crystal	symmetry	method	remark	total spin moment [μB per formula unit]
Co$_{15}$Ge$_4$Si$_{26}$	C2/m	r²SCAN	-	0.00
barium ytterbium hafnium oxide BaYbHf$_2$O$_6$	Pmc2$_1$	HSE	-	0.00
Mg3W2H18	R-3c	r²SCANh	-	0.00
Co-Al compound CoAl	P$\bar{6}$m2	GGA-PBEsol	another spin order may be lower	0.58
scandium zirconium nitride Sc$_2$ZrN	P6$_3$/mmc	r²SCAN	the magnetic order is undecided	0.54
NiTiO3	R3c	revPBE	-	0.00
potassium palladium chromium oxide K$_2$Pd$_3$CrO$_6$	R$\bar{3}$m	r²SCAN	another spin order may be lower	2.00
cadmium zinc selenide CdZn$_7$Se$_8$	F$\bar{4}$3m	HSE	-	0.00